crystal	symmetry	system	method	result
MgPtTeO6	P-31c	at 300 K	r²SCAN	median group speed of heat-carrying modes in the direction of poorest heat conduction 1.8 km/s; median phonon lifetime (heat-carrying modes, minimum-κ direction) 16 ps
Pb2CdI6	P-31m	at 300 K	r2SCAN+rVV10	median heat-carrier speed in the most thermally conductive direction 0.95 km/s; median relaxation time τ of the heat carriers in the direction of maximum thermal conductivity 11 ps